| Formula | Symmetry | Functional | Result |
|---|---|---|---|
| Au₅Cu₆Zn intermetallic | #71 | r2SCAN+D4 | conventional cell volume (24 atoms) 338.2 Å³ |
| SrHg intermetallic | #221 | PBE+D3 | conventional cell volume (2 atoms) 61.90 Å³ |